Al5C3N (P63/mmc), interstitial C by r2SCAN with HSE06 band edges → ZPL (e⁻ capture at q = +1) 1.24 eV, Franck–Condon shift for electron capture at charge +1 0.52 eV, ⟨ħω⟩ (e⁻ capture, initial q = +1) 103 meV, lower-bound estimate of the Huang–Rhys parameter S for electron trapping in charge state +1 5.1, classical barrier for nonradiative electron capture in the +1 charge state 0.25 eV, emission maximum assuming radiative electron capture by a center of charge +1 0.72 eV
Ga3Mg6Sr2 (P-62m) by r2SCAN meta-GGA → modulus of rigidity 19.3 GPa, Young's modulus 49.3 GPa, Poisson's ratio σ 0.28, crystallographic density D_x 3.10 g/cm³, B 37.0 GPa, universal anisotropy factor A_U 0.05
AgNi2Sn4 (R-3m) by HSE06 hybrid DFT (remark: doubtful: it includes the strain energy of another functional's geometry) → E_f -0.17 eV per atom
IrAgF5 (C2/c) by r2SCAN meta-GGA → principal EFG component V_zz at the Ag site -3.23 ×10²¹ V/m²
Mo2Ta2O11 (R-3m), hole carriers by HSE06 + spin-orbit coupling → maximum S²σ/τ at 300 K 30 ×10¹⁰ W/(m K² s), maximum S²σ/τ at 600 K 37 ×10¹⁰ W/(m K² s), maximum S²σ/τ at 900 K 38 ×10¹⁰ W/(m K² s)
PdTeO4 (Pbcn) by r2SCAN meta-GGA → magnetic moment 0.00 μ_B/atom
Nb2Ti (I4/mmm) by r2SCAN meta-GGA → spectral width of the hyperbolic regime 0.00 eV, ⟨ε_2^inter⟩ (800–2500 nm) 48
Ta3Rb2S6 (Cmc21) by r2SCAN meta-GGA → shortest Ta–S distance 2.47 Å, shortest Rb–S distance 3.20 Å
Al10Nb (Fd-3m) by r2SCAN meta-GGA → bulk modulus 93 GPa
Ga2Rh4NiFe (P4/mmm) by r2SCAN meta-GGA → E_f -0.49 eV per atom
Ni4ZrHf2As4 (Pm), T = 300 K by r2SCAN meta-GGA (remark: metallic, and in good metals electrons carry most of the heat; the lattice part leaves out scattering by electrons, so may be too high) → a-axis phonon thermal conductivity κ_ph 3.2 W/(m·K), LTC along the b-axis 5.2 W/(m·K), phonon thermal conductivity parallel to c 4.3 W/(m·K)
SrAu2F8 (I422), electrons by HSE06 + spin-orbit coupling → maximum S²σ/τ at 300 K 13 ×10¹⁰ W/(m K² s), maximum S²σ/τ at 600 K 16 ×10¹⁰ W/(m K² s), maximum S²σ/τ at 900 K 15 ×10¹⁰ W/(m K² s)
BaCsPS4 (Pnma) by r2SCAN meta-GGA → bulk modulus 22 GPa
La2BC2 (I4/mmm) by r2SCAN meta-GGA → n(La 5d) per atom summed over filled states 1.9, lanthanum 5d band centre (filled states only, Fermi level at zero) -2.80 eV, n(La 4f) per atom summed over filled states 0.2, lanthanum 4f band centre (filled states only, Fermi level at zero) -2.08 eV, n(B 2p) per atom summed over filled states 2.3, n(C 2p) per atom summed over filled states 3.3
Ge2As2Se5 (P-3m1), n-type carriers by HSE06 + spin-orbit coupling → S at carrier concentration 1e+18 cm⁻³ and T = 600 K -551 uV/K, S at carrier concentration 1e+19 cm⁻³ and T = 600 K -382 uV/K, S at carrier concentration 1e+20 cm⁻³ and T = 600 K -194 uV/K, S at carrier concentration 1e+21 cm⁻³ and T = 600 K -96 uV/K
Zn2BeCd3Se6 (P3m1) by PET-MAD-S 1.6 (machine-learned potential) → elastic constant C44 17.82 GPa, polycrystalline Poisson's ratio ν (Hill average) 0.328, longitudinal wave speed c_L in a polycrystal 3.931 km s⁻¹, transverse elastic wave velocity in the polycrystal 1.989 km s⁻¹, θ_D^el 227.8 K